Q: What does r2SCANh give for Li3Mo4O5N3 (Cm)?
A: The cell volume (Z = 2) is 302.7 Å³.

Q: What does DFT (r2SCAN) give for monoclinic sodium hydroxide (P2_1/m)?
A: The cell volume (Z = 2) is 61.50 Å³.

Task: estimate the r2SCAN+rVV10 result for Tl6ThI10 (P-1).
Answer: cell volume 709.8 Å³ and number of atoms in the cell 17

Task: estimate the DFT-PBE result for Ni4SeTe3 (P-6m2).
Answer: cell volume 142.7 Å³ and number of formula units Z 1

Q: What does rev-vdW-DF2 give for L12 FePd3?
A: The cell volume (Z = 1) is 57.38 Å³.

Q: What does DFT (r2SCAN) give for Hf2CoN (Cmcm)?
A: The cell volume (16 atoms) is 220.5 Å³.

Task: estimate the GFN1-xTB (tight binding) result for TiWS3Se (R3m) (remark: doubtful: it relaxed to a cell whose proportions differ from the given one's by over 8%).
Answer: cell volume (hexagonal axes, Z = 3) 307.7 Å³

Task: estimate the r2SCAN+rVV10 result for Mg2CdCl6 (C2/m).
Answer: cell volume (Z = 2) 415.4 Å³

Task: estimate the r2SCAN+U result for Ca7Mn8AsTe8O48 (P1).
Answer: cell volume (Z = 1) 892.8 Å³

Task: estimate the r2SCAN+U+rVV10 result for Hg2NiTeO6 (R-3).
Answer: cell volume (hexagonal axes) 352.5 Å³ and number of formula units Z 3

Q: What does DFT (r2SCAN) give for RbAuUNTe (P4/nmm)?
A: The cell volume is 256.9 Å³, the number of atoms in the cell is 10 and the volume per atom is 25.69 Å³.

Task: estimate the DFT (r2SCAN) result for Na2PdAs2 (Cmcm).
Answer: cell volume (Z = 4) 455.8 Å³ and volume per atom 22.79 Å³

Task: estimate the DFT-PBEsol result for ZrGeSiO6 (P2).
Answer: cell volume (9 atoms) 164.9 Å³

Q: What does MACE-MPA-0 (machine-learned potential) give for NiAs-type AlAs (P63/mmc)?
A: The cell volume (Z = 2) is 74.21 Å³.

Q: What does DFT (r2SCAN) give for LiMg2AgC6 (P1)?
A: The cell volume is 156.7 Å³ and the number of formula units Z is 1.

Task: estimate the DFT (r2SCAN) result for Na2CO3 (C2/c).
Answer: cell volume 269.3 Å³ and number of formula units Z 4

Task: estimate the DFT (r2SCAN) result for ScMoGe (P4/nmm).
Answer: cell volume (Z = 2) 106.0 Å³

Task: estimate the DFT-PBE result for Sm3Ir4Ga4 (Immm).
Answer: cell volume 426.6 Å³ and number of atoms in the cell 22

Task: estimate the r2SCAN+D3(BJ) result for CaAgSI (R-3m).
Answer: cell volume (hexagonal axes, Z = 6) 650.1 Å³

Task: estimate the DFT (r2SCAN) result for In3Ga4PAs6 (Cm).
Answer: cell volume (28 atoms) 692.0 Å³ and volume per atom 24.71 Å³

Task: estimate the r2SCAN+rVV10 result for CuZrTe2 (P2_1/m).
Answer: cell volume (Z = 2) 197.9 Å³

Task: estimate the r2SCAN+rVV10 result for TaNiAl (Cmcm).
Answer: cell volume 329.8 Å³ and number of atoms in the cell 24

Q: What does r2SCAN+rVV10 give for NiTa4Se3 (Pmc21)?
A: The cell volume is 315.4 Å³ and the number of atoms in the cell is 16.

Task: estimate the r2SCANh result for antifluorite potassium telluride.
Answer: cell volume (Z = 4) 547.2 Å³

Q: What does DFT (r2SCAN) give for SrAl3 (Cmcm)?
A: The cell volume is 385.0 Å³ and the number of formula units Z is 4.

Task: estimate the DFT-PBE result for CoCuIn3 (P3m1).
Answer: cell volume 93.97 Å³ and number of atoms in the cell 5

Q: What does DFT (r2SCAN) give for BaMgSn (P4/nmm)?
A: The cell volume is 199.6 Å³, the number of formula units Z is 2 and the volume per atom is 33.26 Å³.

Task: estimate the SevenNet-l3i5 (machine-learned potential) result for B2 ScCd (Pm-3m).
Answer: cell volume (2 atoms) 44.64 Å³

Task: estimate the DFT (r2SCAN) result for Cu3Ag2Al2 (C2/m).
Answer: cell volume (14 atoms) 195.3 Å³ and volume per atom 13.95 Å³

Q: What does DFT-PBEsol give for Ba2NiCuAs2 (P-6m2)?
A: The cell volume is 141.6 Å³ and the number of formula units Z is 1.

Q: What does PET-OMAD-S (machine-learned potential) give for Mg2NH (R-3m)?
A: The cell volume (hexagonal axes, Z = 3) is 130.3 Å³ and the volume per atom is 10.86 Å³.

Q: What does DFT (r2SCAN) give for Ta5Nb4Mo3B4C8 (Amm2)?
A: The cell volume is 528.5 Å³, the number of formula units Z is 2 and the volume per atom is 11.01 Å³.